First-principles data

Q: What does r2SCAN give for tetragonal YSc₂Ru₂ [P4/mbm]?
A: The energy above the ground-state hull is 112 meV per atom, the cohesion energy is 5.34 eV per atom, the total DOS at the Fermi energy is 0.43 per eV per atom, the band-structure Sommerfeld coefficient γ_band is 5.10 mJ/(mol K²) and the ρ_calc is 6.55 g/cm^3.